Calculated properties

## orthorhombic Nb4Zr2Hf2AgBa4Rb3O24 (Cmm2)
Boltzmann equation in r2SCAN results
r2SCAN Boltzmann-transport lattice thermal conductivity anisotropy (highest/lowest direction) at room temperature: 1.11
lattice thermal conductivity along the least conductive direction at room temperature (BTE, r2SCAN): 2.70 W m-1 K-1
r2SCAN average phonon linewidth-to-frequency ratio at room temperature: 3.6 %
lattice thermal conductivity (κ_xx + κ_yy + κ_zz)/3 at room temperature in r2SCAN: 2.88 W m-1 K-1

## monoclinic CdMg2Se3 (Cc)
Boltzmann equation in r2SCAN+rVV10 results
r2SCAN Boltzmann-transport lattice thermal conductivity anisotropy (highest/lowest direction) at room temperature: 1.16
lattice thermal conductivity along the least conductive direction at room temperature (BTE, r2SCAN): 5.01 W m-1 K-1
average phonon linewidth-to-frequency ratio at room temperature from the Boltzmann transport equation with r2SCAN: 1.02 %
lattice thermal conductivity (κ_xx + κ_yy + κ_zz)/3 at room temperature (r2SCAN, BTE): 5.33 W m-1 K-1
mean phonon thermal conductivity κ_ph at room temperature and 20 nm grain size calculated using r2SCAN with van der Waals corrections: 1.51 W m-1 K-1

## Al8SbP7 (F-43m)
Boltzmann equation in r2SCAN results
r2SCAN Boltzmann-transport lattice thermal conductivity anisotropy (highest/lowest direction) at room temperature: 1.00
lattice thermal conductivity along the least conductive direction at room temperature (BTE, r2SCAN): 43.84 W m-1 K-1
average phonon linewidth-to-frequency ratio at room temperature from the Boltzmann transport equation with r2SCAN: 0.32 %
lattice thermal conductivity (κ_xx + κ_yy + κ_zz)/3 at room temperature in r2SCAN: 43.8 W m-1 K-1

## hexagonal NiGd6Te2 (P-62m)
Boltzmann equation in r2SCAN results
remark: without scattering by electrons or spins; metallic, and in good metals electrons carry most of the heat; the lattice part leaves out scattering by electrons, so may be too high
r2SCAN Boltzmann-transport lattice thermal conductivity anisotropy (highest/lowest direction) at room temperature: 1.42
lattice thermal conductivity along the least conductive direction at room temperature (BTE, r2SCAN): 2.02 W m-1 K-1
lattice thermal conductivity (κ_xx + κ_yy + κ_zz)/3 at room temperature in r2SCAN: 2.3 W m-1 K-1